Computed values

According to SevenNet-l3i5 (machine-learned potential), Pb2NbZrO6 [P4/mmm] has a cell volume V of 144.3 Å³ and a number of formula units Z of 1. According to r²SCAN, AgScS2 [R-3m] has a cell volume V (hexagonal axes) of 233.2 Å³ and a number of formula units Z of 3. According to r²SCAN, Ti12HfIn3 [Imm2] has a cell volume V of 582.7 Å³, a number of atoms in the cell of 32 and a volume per atom of 18.21 Å³. At the rVV10 level, ReWSe3Te [P3m1] shows a cell volume V of 133.7 Å³ and a number of formula units Z of 1. At the GGA-PBEsol level, ordered Hg3P0.5As1.5 [R-3m] shows a cell volume V (hexagonal axes) of 767.1 Å³ and a number of atoms in the cell of 30. At the SevenNet-l3i5 (machine-learned potential) level, MnReNi4In2 [P4/mmm] shows a cell volume V of 112.3 Å³ and a number of formula units Z of 1. According to r2SCAN+rVV10, Li5Si2 [R-3m] has a cell volume V (hexagonal axes) of 297.6 Å³, a number of atoms in the cell of 21 and a volume per atom of 14.17 Å³. At the GGA-PBEsol level, ZrCrAl6 [P4/mmm] shows a cell volume V (Z = 1) of 125.7 Å³. At the r2SCAN+rVV10 level, Ga2AlNAs2 [Imm2] shows a cell volume V of 215.1 Å³ and a number of formula units Z of 2. At the r2SCAN+rVV10 level, 1T-SnSe2 [P-3m1] shows a cell volume V (3 atoms) of 79.16 Å³. At the GGA-PBEsol level, Na9Si4 [Cmcm] shows a cell volume V (Z = 4) of 1222 Å³. At the GGA-PBE level, NaCl-type lanthanum nitride shows a cell volume V (Z = 4) of 149.4 Å³. At the GGA-PBEsol level, HfPo [P63/mmc] shows a cell volume V of 98.40 Å³ and a number of atoms in the cell of 4. At the GGA-PBEsol level, AgI3 [R-3m] shows a cell volume V (hexagonal axes) of 451.6 Å³ and a number of formula units Z of 3. At the r²SCAN level, Bi2O2(SeO3) [Aem2] shows a cell volume V (Z = 4) of 486.1 Å³. At the r²SCAN level, iron(II) iodide [P-3m1] shows a cell volume V (Z = 1) of 101.2 Å³. At the GGA-PBEsol level, 4H-gold [P63/mmc] shows a cell volume V of 67.86 Å³ and a number of atoms in the cell of 4. At the HISS+SOC level, Rh4AgLi [Pmmm] shows a cell volume V (6 atoms) of 83.22 Å³ and a volume per atom of 13.87 Å³. According to GFN1-xTB (tight binding), ReMo3S8 [Imm2] (remark: doubtful: it relaxed to a cell whose proportions differ from the given one's by over 8%) has a cell volume V of 425.7 Å³, a number of formula units Z of 2 and a volume per atom of 17.74 Å³. According to r²SCAN, LiMg3Mn2Te6 [P1] has a cell volume V (12 atoms) of 388.7 Å³ and a volume per atom of 32.39 Å³. According to GGA-PBEsol, CuSe [I4/m] has a cell volume V (16 atoms) of 319.2 Å³. At the r²SCAN level, Li4ScSbO6 [C2] shows a cell volume V (Z = 2) of 233.3 Å³. At the r²SCAN level, HfZr3Se6 [C2/m] shows a cell volume V of 461.8 Å³ and a number of formula units Z of 2. According to LDA, gallium nitride [P63/mmc] has a cell volume V of 61.14 Å³ and a number of formula units Z of 2.